According to r²SCAN + spin-orbit coupling, 3R-MoSe2 (remark: The undoped crystal's own electrons and holes change the coefficient by 10 μV/K or more up to 10¹⁸ per cm³ at 900 K, and the second set's often at heavier doping and lower temperature too. Those values hang on the gap, and on giving electrons and holes the same relaxation time. r2SCAN usually makes a gap too narrow. HSE06 gives these bands a gap of 1.37 eV) has an undoped electrical conductivity over relaxation time along the a axis at 600 K of 0.00055 ×10¹⁸ per Ω m s, an undoped electrical conductivity over relaxation time along the a axis at 900 K of 0.027 ×10¹⁸ per Ω m s, an intrinsic c-axis conductivity per unit relaxation time (σ_c/τ) at T = 600 K of 0.00050 ×10¹⁸ per Ω m s and an intrinsic c-axis conductivity per unit relaxation time (σ_c/τ) at T = 900 K of 0.023 ×10¹⁸ per Ω m s.
According to HSE06 + spin-orbit coupling, Ge2S3 in Pnma has a σ/τ (undoped, 600 K) of 0.00093 ×10¹⁸ per Ω m s and a σ/τ (undoped, 900 K) of 0.037 ×10¹⁸ per Ω m s.
According to r²SCAN + spin-orbit coupling, SnP2Se3S3 in R3 (remark: The undoped crystal's own electrons and holes change the coefficient by 10 μV/K or more up to 10¹⁸ per cm³ at 900 K, and the second set's often at heavier doping and lower temperature too. Those values hang on the gap, and on giving electrons and holes the same relaxation time. r2SCAN usually makes a gap too narrow. HSE06 gives these bands a gap of 1.51 eV) has a σ/τ (undoped, 600 K) of 0.00037 ×10¹⁸ per Ω m s and a σ/τ (undoped, 900 K) of 0.018 ×10¹⁸ per Ω m s.
At the r²SCAN + spin-orbit coupling level, AuGeAs in C2 (remark: The undoped crystal's own electrons and holes change the coefficient by 10 μV/K or more up to 10¹⁹ per cm³ at 600 K and up to 10²⁰ at 900 K, and the second set's often at heavier doping and lower temperature too. Those values hang on the gap, and on giving electrons and holes the same relaxation time. r2SCAN usually makes a gap too narrow. HSE06 gives these bands a gap of 0.46 eV) shows an undoped electrical conductivity over relaxation time along the best-conducting direction at room temperature of 0.020 ×10¹⁸ per Ω m s, an undoped electrical conductivity over relaxation time along the best-conducting direction at 600 K of 0.92 ×10¹⁸ per Ω m s, an undoped electrical conductivity over relaxation time along the best-conducting direction at 900 K of 4.7 ×10¹⁸ per Ω m s, an undoped electrical conductivity over relaxation time along the second principal axis at room temperature of 0.013 ×10¹⁸ per Ω m s, an undoped electrical conductivity over relaxation time along the second principal axis at 600 K of 0.55 ×10¹⁸ per Ω m s and an undoped electrical conductivity over relaxation time along the second principal axis at 900 K of 2.7 ×10¹⁸ per Ω m s.
According to HSE06 + spin-orbit coupling, K2SiAs2 in Ibam has an undoped electrical conductivity over relaxation time along the a axis at 900 K of 0.00012 ×10¹⁸ per Ω m s, a ratio of b-axis electrical conductivity to relaxation time at 900 K without doping of 8.1e-05 ×10¹⁸ per Ω m s and an intrinsic c-axis conductivity per unit relaxation time (σ_c/τ) at T = 900 K of 0.00048 ×10¹⁸ per Ω m s.
At the r²SCAN + spin-orbit coupling level, Sn3As4 in P-43m (remark: The undoped crystal's own electrons and holes change the coefficient by 10 μV/K or more up to 10¹⁹ per cm³ at 900 K, and the second set's often at heavier doping and lower temperature too. Those values hang on the gap, and on giving electrons and holes the same relaxation time. r2SCAN usually makes a gap too narrow. HSE06 gives these bands a gap of 1.09 eV) shows a σ/τ (undoped, 600 K) of 0.0038 ×10¹⁸ per Ω m s and a σ/τ (undoped, 900 K) of 0.11 ×10¹⁸ per Ω m s.
According to r²SCAN + spin-orbit coupling, Ag3PO4 in C2/c (remark: The undoped crystal's own electrons and holes change the coefficient by 10 μV/K or more up to 10¹⁸ per cm³ at 600 K and up to 10¹⁹ at 900 K, and the second set's often at heavier doping and lower temperature too. Those values, of which some even have their sign reversed, hang on the gap, and on giving electrons and holes the same relaxation time. r2SCAN usually makes a gap too narrow. HSE06 gives these bands a gap of 1.76 eV) has a σ/τ (undoped, 600 K) of 0.0047 ×10¹⁸ per Ω m s and a σ/τ (undoped, 900 K) of 0.097 ×10¹⁸ per Ω m s.
According to r²SCAN + spin-orbit coupling, La4N2S3 in C2/m has an undoped electrical conductivity over relaxation time along the best-conducting direction at 900 K of 0.00069 ×10¹⁸ per Ω m s, an undoped electrical conductivity over relaxation time along the second principal axis at 900 K of 0.00028 ×10¹⁸ per Ω m s and a σ_3/τ (undoped, 900 K) of 0.00017 ×10¹⁸ per Ω m s.
According to HSE06 + spin-orbit coupling, PbSnTe2 in P4/mmm has a σ/τ (undoped, 300 K) of 1.5 ×10¹⁸ per Ω m s, a σ/τ (undoped, 600 K) of 4.5 ×10¹⁸ per Ω m s and a σ/τ (undoped, 900 K) of 7.9 ×10¹⁸ per Ω m s.
According to r²SCAN + spin-orbit coupling, TiS3 in Cmcm (remark: The undoped crystal's own electrons and holes change the coefficient by 10 μV/K or more up to 10¹⁹ per cm³ at 600 K and up to 10¹⁹ at 900 K, and the second set's often at heavier doping and lower temperature too. Those values hang on the gap, and on giving electrons and holes the same relaxation time. r2SCAN usually makes a gap too narrow. HSE06 gives these bands a gap of 1.00 eV) has an intrinsic c-axis conductivity per unit relaxation time (σ_c/τ) at room temperature of 0.00096 ×10¹⁸ per Ω m s, an intrinsic c-axis conductivity per unit relaxation time (σ_c/τ) at T = 600 K of 0.15 ×10¹⁸ per Ω m s and an intrinsic c-axis conductivity per unit relaxation time (σ_c/τ) at T = 900 K of 1.1 ×10¹⁸ per Ω m s.
At the r²SCAN + spin-orbit coupling level, Ca3Ga2As4 in Pnnm (remark: The undoped crystal's own electrons and holes change the coefficient by 10 μV/K or more up to 10¹⁸ per cm³ at 600 K and up to 10¹⁹ at 900 K, and the second set's often at heavier doping and lower temperature too. Those values, of which some even have their sign reversed, hang on the gap, and on giving electrons and holes the same relaxation time. r2SCAN usually makes a gap too narrow. HSE06 gives these bands a gap of 0.77 eV) shows an intrinsic c-axis conductivity per unit relaxation time (σ_c/τ) at room temperature of 3.6e-05 ×10¹⁸ per Ω m s, an intrinsic c-axis conductivity per unit relaxation time (σ_c/τ) at T = 600 K of 0.025 ×10¹⁸ per Ω m s and an intrinsic c-axis conductivity per unit relaxation time (σ_c/τ) at T = 900 K of 0.34 ×10¹⁸ per Ω m s.
At the HSE06 + spin-orbit coupling level, hexagonal Na3P shows an undoped electrical conductivity over relaxation time along the a axis at 600 K of 0.00022 ×10¹⁸ per Ω m s, an undoped electrical conductivity over relaxation time along the a axis at 900 K of 0.013 ×10¹⁸ per Ω m s, an intrinsic c-axis conductivity per unit relaxation time (σ_c/τ) at T = 600 K of 0.00023 ×10¹⁸ per Ω m s and an intrinsic c-axis conductivity per unit relaxation time (σ_c/τ) at T = 900 K of 0.014 ×10¹⁸ per Ω m s.